{"compound": "Al(SeH)Se", "space_group": "Pm", "method": "r2SCAN+rVV10", "energy separation between the two highest valence bands [eV]": 0.01}
{"compound": "LiSi2N3", "space_group": "Cmc21", "method": "diffusion Monte Carlo on cohesion (with LDA's fixed nodes, against r2SCAN+rVV10)", "cohesive energy correction ΔE_coh from diffusion quantum Monte Carlo [eV/atom]": -0.05}
{"compound": "CoInTeO6", "space_group": "P312", "system": "at 300 K", "method": "r2SCAN+U", "lattice thermal conductivity κL [W m-1 K-1]": 20, "phonon thermal conductivity of the isotopically pure crystal [W m-1 K-1]": 20, "lattice thermal conductivity of a polycrystal with 100 nm grains [W m-1 K-1]": 10, "thermal diffusivity of the lattice [mm²/s]": 7.5, "isochoric heat capacity Cv [MJ/(m³ K)]": 2.65, "heat-capacity-weighted anharmonic linewidth-to-frequency ratio in percent": 0.64}
{"compound": "Ti2Pt3", "space_group": "Cmcm", "method": "DFT (r2SCAN)", "ΔE_H* (r2SCAN) [eV]": -0.53, "ΔE_S* (r2SCAN) [eV]": -2.574, "difference in adsorption energies (H minus S) at the r²SCAN level [eV]": 2.04}
{"compound": "Mn₂Co₃Al intermetallic", "space_group": "Cmmm", "system": "j: 0.38, double counting: fixed, bands: r2scan, kelvin: 600", "method": "r2SCAN+DMFT at 600 K with J = 0.38 eV and a fixed double counting", "relative DMFT spectral weight of the magnetic ions at the poorer gap edge (taken as 0 for no gap or a gap set by a wide band) [%]": 0.00}
{"compound": "GaN (gallium nitride)", "space_group": "P4/nmm", "method": "r2SCAN+rVV10", "calculated bandgap energy [eV]": 1.21, "experimental value": "GaN (phase not stated): band gap 3.5 eV (300 K, direct, approximate)"}
{"compound": "cubic GaN (110) deposited on Ag₂MoO₄ (110)", "method": "r2SCAN+rVV10", "work of separation W_sep [J m⁻²]": 1.44, "minimum distance across the interface d_min [Å]": 1.88, "potential step due to the interface dipole [eV]": -0.43}
{"compound": "LaCu₅P₃ (lanthanum copper phosphide)", "space_group": "Cmcm", "method": "DFT (r2SCAN)", "maximum ρλ over the transport axes [×10⁻¹⁶ Ω m²]": 43.2}
{"compound": "Ag₄MgMo₂Te₈O₂₄", "space_group": "P1", "method": "r2SCAN+U", "Vzz(Mg) [×10²¹ V/m²]": 0.70, "EFG asymmetry parameter η at the Mg site": 0.71, "magnitude of e²qQ/h at the Mg site [MHz]": 3.39, "maximum magnesium nuclear quadrupole resonance (NQR) frequency [MHz]": 0.940}
{"compound": "WOsSi₃ (tungsten osmium silicide)", "space_group": "I4mm", "method": "DFT (r2SCAN)", "ΔEf [eV/atom]": -0.17}
{"compound": "LiMnSe₂ (lithium manganese selenide)", "space_group": "P3̄m1", "method": "DFT (r2SCAN)", "ρ_calc [g cm⁻³]": 4.81, "energy above the convex hull of competing phases [meV/atom]": 10, "cohesive energy (E_coh) [eV/atom]": 3.48, "density of states at the Fermi energy [per eV per atom]": 0.43}
{"compound": "CuN₂F₂", "space_group": "C2/m", "method": "r2SCAN+rVV10", "mean atomic spin moment of copper including its induced spin density [μ_B]": 1}
{"compound": "Al₈AsN₇", "space_group": "F4̄3m", "method": "DFT (r2SCAN)", "ρ_calc [g cm⁻³]": 3.440, "mean nearest-neighbour (NN) spacing [Å]": 1.938, "cell parameter a [Å]": 9.088, "average distance between As and its 4 nearest neighbours [Å]": 2.186, "average distance between N and its 4 nearest neighbours [Å]": 1.941}
{"compound": "GaBP₂", "space_group": "P4̄m2", "method": "HSEsol", "calculated minimum direct band gap [eV]": 1.401}
{"compound": "MnCr₂Se₂S₂", "space_group": "F4̄3m", "method": "DFT (r2SCAN)", "single-axis rms displacement u_rms (Mn, 298 K) [Å]": 0.093, "single-axis rms displacement u_rms (Cr, 298 K) [Å]": 0.080, "single-axis rms displacement u_rms (Se, 298 K) [Å]": 0.085, "single-axis rms displacement u_rms (S, 298 K) [Å]": 0.085}
{"compound": "CaHgGa₂Cl₈ (calcium mercury gallium chloride)", "space_group": "R3̄", "method": "r2SCAN+rVV10", "electron DOS effective mass [m0]": 5.6, "conduction band effective density of states Nc at 300 K [cm⁻³]": 3.3e+20, "energy of the next conduction band above the lowest one [eV]": 0.03, "effective mass (holes) [m0]": 8.3, "valence-band density-of-states effective mass [m0]": 15, "effective density of states in the valence band at 300 K [cm⁻³]": 1.5e+21}